Calculated properties

Within HSE06+SOC, electron carriers in F8O2SrV2 (C2/m) (remark: The electrons are so heavy that they may hop rather than move in bands, which the calculation assumes) is found to have a Seebeck coefficient (1e+18 cm⁻³ doping, 900 K) of -848 μV K⁻¹, a Seebeck coefficient (1e+19 cm⁻³ doping, 900 K) of -650 μV K⁻¹, a Seebeck coefficient (1e+20 cm⁻³ doping, 900 K) of -451 μV K⁻¹ and a Seebeck coefficient (1e+21 cm⁻³ doping, 900 K) of -250 μV K⁻¹.

Electron carriers in Rh2O3(II)-type indium sesquioxide was studied in r2SCAN+SOC, where its Seebeck coefficient (1e+18 cm⁻³ doping, 900 K) equals -418 μV K⁻¹, its Seebeck coefficient (1e+19 cm⁻³ doping, 900 K) equals -227 μV K⁻¹ and its Seebeck coefficient (1e+20 cm⁻³ doping, 900 K) equals -81 μV K⁻¹.

Within r2SCAN+SOC, electrons in Ba3P4O13 (P-1) is found to have a Seebeck coefficient (1e+18 cm⁻³ doping, 900 K) of -549 μV K⁻¹, a Seebeck coefficient (1e+19 cm⁻³ doping, 900 K) of -352 μV K⁻¹ and a Seebeck coefficient (1e+20 cm⁻³ doping, 900 K) of -166 μV K⁻¹.

Free holes in barium hexatitanate (P-1) was studied in HSE06+SOC, where its Seebeck coefficient (1e+18 cm⁻³ doping, 900 K) equals 802 μV K⁻¹, its Seebeck coefficient (1e+19 cm⁻³ doping, 900 K) equals 604 μV K⁻¹, its Seebeck coefficient (1e+20 cm⁻³ doping, 900 K) equals 406 μV K⁻¹ and its Seebeck coefficient (1e+21 cm⁻³ doping, 900 K) equals 214 μV K⁻¹.

Within r2SCAN+SOC, electrons in Sc3GaO6 (R-3) is found to have a Seebeck coefficient (1e+18 cm⁻³ doping, 900 K) of -837 μV K⁻¹, a Seebeck coefficient (1e+19 cm⁻³ doping, 900 K) of -639 μV K⁻¹, a Seebeck coefficient (1e+20 cm⁻³ doping, 900 K) of -440 μV K⁻¹ and a Seebeck coefficient (1e+21 cm⁻³ doping, 900 K) of -244 μV K⁻¹.

Electron carriers in zirconium(I) chloride (R-3m) was studied in HSE06+SOC, where its Seebeck coefficient (1e+18 cm⁻³ doping, 900 K) equals -34 μV K⁻¹, its Seebeck coefficient (1e+19 cm⁻³ doping, 900 K) equals -35 μV K⁻¹, its Seebeck coefficient (1e+20 cm⁻³ doping, 900 K) equals -46 μV K⁻¹ and its Seebeck coefficient (1e+21 cm⁻³ doping, 900 K) equals -100 μV K⁻¹.

Free holes in AgLaS2SeSr (Cmcm) was studied in r2SCAN+SOC, where its Seebeck coefficient (1e+18 cm⁻³ doping, 900 K) equals 739 μV K⁻¹, its Seebeck coefficient (1e+19 cm⁻³ doping, 900 K) equals 541 μV K⁻¹, its Seebeck coefficient (1e+20 cm⁻³ doping, 900 K) equals 345 μV K⁻¹ and its Seebeck coefficient (1e+21 cm⁻³ doping, 900 K) equals 161 μV K⁻¹.

Within HSE06+SOC, free holes in As2CaMgSr (Cmc2_1) is found to have a Seebeck coefficient (1e+18 cm⁻³ doping, 900 K) of 573 μV K⁻¹, a Seebeck coefficient (1e+19 cm⁻³ doping, 900 K) of 377 μV K⁻¹, a Seebeck coefficient (1e+20 cm⁻³ doping, 900 K) of 199 μV K⁻¹ and a Seebeck coefficient (1e+21 cm⁻³ doping, 900 K) of 88 μV K⁻¹.

Within HSE06+SOC, free holes in beryllium phosphinate (P4_12_12) is found to have a Seebeck coefficient (1e+18 cm⁻³ doping, 900 K) of 784 μV K⁻¹, a Seebeck coefficient (1e+19 cm⁻³ doping, 900 K) of 585 μV K⁻¹, a Seebeck coefficient (1e+20 cm⁻³ doping, 900 K) of 387 μV K⁻¹ and a Seebeck coefficient (1e+21 cm⁻³ doping, 900 K) of 190 μV K⁻¹.

Holes in Rb3Co(CN)6 (P21/c) was studied in HSE06+SOC (remark: The holes are so heavy that they may hop rather than move in bands, which the calculation assumes), where its Seebeck coefficient (1e+18 cm⁻³ doping, 900 K) equals 845 μV K⁻¹, its Seebeck coefficient (1e+19 cm⁻³ doping, 900 K) equals 647 μV K⁻¹, its Seebeck coefficient (1e+20 cm⁻³ doping, 900 K) equals 448 μV K⁻¹ and its Seebeck coefficient (1e+21 cm⁻³ doping, 900 K) equals 251 μV K⁻¹.

Electron carriers in LiMgO4V (Cmcm) was studied in r2SCAN+SOC (remark: The electrons are so heavy that they may hop rather than move in bands, which the calculation assumes), where its Seebeck coefficient (1e+18 cm⁻³ doping, 900 K) equals -864 μV K⁻¹, its Seebeck coefficient (1e+19 cm⁻³ doping, 900 K) equals -665 μV K⁻¹, its Seebeck coefficient (1e+20 cm⁻³ doping, 900 K) equals -467 μV K⁻¹ and its Seebeck coefficient (1e+21 cm⁻³ doping, 900 K) equals -272 μV K⁻¹.

Electron carriers in BrH2Tb (R-3m) was studied in HSE06, where its Seebeck coefficient (1e+18 cm⁻³ doping, 900 K) equals -790 μV K⁻¹, its Seebeck coefficient (1e+19 cm⁻³ doping, 900 K) equals -592 μV K⁻¹, its Seebeck coefficient (1e+20 cm⁻³ doping, 900 K) equals -394 μV K⁻¹ and its Seebeck coefficient (1e+21 cm⁻³ doping, 900 K) equals -204 μV K⁻¹.